Calculated properties

Calculations on PbS2 in I4/mcm with r²SCAN yield a density of states effective mass for electrons of 0.48 mₑ, a 300 K effective density of conduction-band states NC of 8.3e+18 cm^-3, an energy separation between the two lowest conduction bands of 1.44 eV, a hole eff. mass of 0.21 mₑ, a m*_DOS,h of 0.21 mₑ and an effective valence band density of states (300 K) of 2.4e+18 cm^-3. Calculations on a vacancy on the indium sublattice in Ga2InAs3 in Cc, #9 (in the growth that favours it most) with r2SCAN+rVV10 with HSE06 band edges yield a midgap formation energy of 2.52 eV. With r2SCAN with HSE06's shift, we obtain for Si0.671N0.329:H glass (15 at.% H, density 2.643 g/cm³) (remark: a learned potential made the glass; this method failed a lab check: refractive index) an index of refraction at 633 nm of 3.259. Calculations on Ba3CeScS6 in R-3c with r2SCAN+rVV10 yield an energy above the hull (EAH) of 0.0 meV/atom, a cohesive energy of the solid of 5.53 eV atom⁻¹ and a density of 4.41 g/cc. With r²SCAN, we obtain for Sn3AgY3 in C2/m, #12 a theoretical band gap in the presence of spin-orbit coupling of 0.00 eV. With r2SCAN+rVV10 with HSE06 band edges, we obtain for a zinc-blende AlSb(110)/fluorite CaF2(110) junction a valence band offset of AlSb with respect to CaF2 of 5.62 eV and a conduction band offset of AlSb with respect to CaF2 of -2.31 eV. With r²SCAN, we obtain for RhFeCuS4 in P4122, #91 an energy above the hull (EAH) of 31 meV/atom, a cohesive energy of the solid of 4.21 eV atom⁻¹ and a density of 5.08 g/cc. With r2SCAN+rVV10, we obtain for Hg2RbCs2Br7 in I4/mmm, #139 an electric field gradient Vzz at Cs of -1.57 ×10²¹ V/m², an asymmetry parameter η of the Cs EFG tensor of 0.00, a size of the Cs NMR quadrupolar coupling CQ of 0.130 MHz, a highest Cs NQR frequency of 0.028 MHz, an electric field gradient Vzz at Rb of 0.50 ×10²¹ V/m² and an asymmetry parameter η of the Rb EFG tensor of 0.00.